Q: What does HSEsol give for La₃Y₂Si₂O₁₂ in C2/m, #12?
A: The volume of the conventional unit cell (38 atoms) is 497.3 Å³ and the volume per atom is 13.09 Å³.